Simulation summary

We ran DFT-r2SCAN on Ga2TaSbO8 (Imm2) and found that its ρ_calc is 7.27 g cm⁻³, its signed distance to the hull of all other phases (positive above) is 17 meV per atom and its cohesive energy per atom is 5.43 eV per atom. When monoclinic C6H4Br2O2S (Cc) is calculated with r²SCAN+rVV10, the 3p orbital population per S atom (occupied states) is 3.7, the occupied S 3p band center relative to the valence band maximum is -4.05 eV, the 4p orbital population per Br atom (occupied states) is 5.0 and the occupied Br 4p band center relative to the valence band maximum is -3.27 eV. We ran r²SCAN+U on orthorhombic magnesium zinc cobalt oxide Mg14ZnCoO16 (Pmmm) and found that its convex hull distance ΔE_hull is 6 meV per atom and its ρ_calc is 4.00 g cm⁻³. We ran DFT-r2SCAN on orthorhombic strontium copper phosphide SrCuP2 (Cmcm) and found that its reflectivity for light of wavelength 450 nm is 33 %, its reflectivity for light of wavelength 550 nm is 40 %, its reflectivity for light of wavelength 633 nm is 51 % and its reflectivity for light of wavelength 650 nm is 54 %.